Compound, Space group, Theory, Result
Sb1 Se2 Zr2, R-3m, r2SCAN+rVV10, N(EF) with SOC 0.54 per eV per atom
Ca1 Ni5 Sb3, Cmcm, DFT-r2SCAN, N(EF) with SOC 0.51 per eV per atom
Ru2MnSn, Fm-3m, DFT-r2SCAN, N(EF) with SOC 0.62 per eV per atom
Bi2 Pt2 Sr1, P4/nmm, r2SCAN+rVV10, N(EF) with SOC 0.51 per eV per atom
Ir1 Ta2 V1, Fm-3m, DFT-r2SCAN, N(EF) with SOC 0.17 per eV per atom; cohesive energy with SOC 6.97 eV per atom
In1 Pt1 Rh2, I4/mmm, DFT-r2SCAN, N(EF) with SOC 1.21 per eV per atom
Am1 Ba2 Cu2 Nb1 O8, P4/mmm, DFT-r2SCAN, N(EF) with SOC 0.23 per eV per atom
Ta2Nb6Mo, P-1, DFT-r2SCAN, N(EF) with SOC 1.21 per eV per atom